Simulation summary

Formula & Space group & Functional & Result \\
\hline
HgCd2Te3 (mercury cadmium telluride) & Cc, No. 9 & r²SCAN & cell volume 847.9 Å³; number of formula units Z 4 \\
HgZn3S4 (mercury zinc sulfide) & P3m1, No. 156 & r²SCAN & cell volume 168.2 Å³; number of formula units Z 1 \\
V3Pd2 intermetallic & I4/mmm, No. 139 & r²SCAN & cell volume 138.9 Å³; number of atoms in the cell 10 \\
ordered In0.8Al0.2As & Imm2, No. 44 & SG4 & cell volume (20 atoms) 538.4 Å³; volume per atom 26.92 Å³ \\
W2Ta & P-3m1 & EAM (force field) & cell volume 49.42 Å³; number of formula units Z 1 \\
YTaN2O & Fmm2 & MACE-MPA-0 (machine-learned potential) & cell volume 510.8 Å³; number of formula units Z 8 \\
ordered Cd0.8Hg0.2Te & Cm, No. 8 & r²SCAN & cell volume 706.0 Å³; number of atoms in the cell 20 \\
Lu & P63/mmc & CHGNet 0.3.0 (machine-learned potential) & cell volume (2 atoms) 59.71 Å³ \\
orthorhombic WP & - & PBEsol & cell volume 114.2 Å³; number of formula units Z 4; volume per atom 14.28 Å³ \\
GaBP2 & P3m1, No. 156 & SCAN & cell volume 63.62 Å³; number of formula units Z 1 \\
Lu2NiMnO6 (lutetium nickel manganese oxide) & P21/c, No. 14 & r2SCAN+U & cell volume 210.6 Å³; number of formula units Z 2 \\
Ta2Zn3Al3 intermetallic & Pmmm, No. 47 & PET-OMat-S (machine-learned potential) & cell volume (Z = 1) 123.6 Å³ \\